DFT results

Calculations on delafossite CuAlO2 (R-3m, no. 166) with AM05 yield a conventional cell volume (hexagonal axes, 12 atoms) of 119.8 Å³.
With MACE-MPA-0 (machine-learned potential), we obtain for tetragonal SrCuO2 a unit cell volume of 54.36 Å³, a number of atoms in the cell of 4 and a volume per atom of 13.59 Å³.
Calculations on Rb2LuInI6 (Fm-3m) with PET-MAD-S 1.6 (machine-learned potential) yield a volume of the conventional unit cell (40 atoms) of 1910 Å³.
Calculations on cubic CaYRh4 (F-43m, no. 216) with DFT (LDA) yield a cell volume V (Z = 4) of 403.3 Å³.
Calculations on cubic Al3GaSb4 (P-43m, no. 215) with revPBE yield a unit-cell volume of 245.2 Å³ and a number of formula units Z of 1.
With DFT-r2SCAN, we obtain for Sn2Si3C4Ge (Cm) a unit cell volume (20 atoms) of 290.1 Å³ and a volume per atom of 14.51 Å³.
With DFT-r2SCAN, we obtain for YPt6Ge (P4/mmm) a unit-cell volume of 129.7 Å³ and a number of atoms in the cell of 8.
Calculations on tetragonal Ca2BiSb2 (P4/mbm, no. 127) with r2SCAN+rVV10 yield a conventional cell volume (10 atoms) of 301.4 Å³.
With DFT-PBEsol, we obtain for triclinic Ni3As2O8 (P-1, no. 2) a volume of the unit cell of 150.4 Å³ and a number of formula units Z of 1.
With LAK, we obtain for Cs2NaBiCl6 (Fm-3m) a unit cell volume of 1269 Å³ and a number of atoms in the cell of 40.
With DFT-r2SCAN, we obtain for rhombohedral Ru2CoAl4 (R-3m, no. 166) a volume of the unit cell (hexagonal axes) of 296.4 Å³, a number of atoms in the cell of 21 and a volume per atom of 14.12 Å³.
With DFT-r2SCAN, we obtain for orthorhombic La2NiGa (Amm2, no. 38) a unit cell volume of 207.2 Å³ and a number of formula units Z of 2.